DFT results

1. trigonal Rb2PtC2 in P-3m1: an optimally tuned hybrid (PBE-based) tuned share of exact exchange at short range 30.5 %, spread of the Wannier function that it's tuned on 1.91 Å²
2. CuBeGaSe3 in Cm: an optimally tuned hybrid (PBE-based) tuned share of exact exchange at short range 26.1 %, spread of the Wannier function that it's tuned on 4.84 Å²
3. In4AsP3 in I-42m: an optimally tuned hybrid (PBE-based) tuned share of exact exchange at short range 21.8 %, spread of the Wannier function that it's tuned on 3.74 Å²
4. tetragonal BeGa2SiAs4 in I-4: an optimally tuned hybrid (PBE-based) tuned share of exact exchange at short range 26.4 %, spread of the Wannier function that it's tuned on 3.55 Å²